Compound & Symmetry & Functional & Result \\
\hline
PdS$_2$O$_5$ & Cmcm & r2SCAN+rVV10 & gap slope with pressure -42.2 meV/GPa; calculated gap slope with log volume 0.83 eV; calculated least direct gap slope with log volume 0.83 eV; hydrostatic bulk modulus 19.7 GPa \\
Ba$_4$InTaO$_8$ & Cmmm & DFT (r2SCAN) & gap slope with pressure -19.6 meV/GPa; calculated gap slope with log volume 2.17 eV; calculated least direct gap slope with log volume 0.37 eV; hydrostatic bulk modulus 111 GPa \\
BaCuNiF7 & C2 & r2SCAN+U & gap slope with pressure -19.6 meV/GPa; calculated gap slope with log volume 1.36 eV; calculated least direct gap slope with log volume 1.38 eV; log moment slope with log volume 0.03; hydrostatic bulk modulus 69.5 GPa \\
BaPd(PO$_4$)$_2$ & C2/m & DFT (r2SCAN) & gap slope with pressure 13.9 meV/GPa; calculated gap slope with log volume -0.88 eV; calculated least direct gap slope with log volume -1.09 eV; hydrostatic bulk modulus 63.6 GPa \\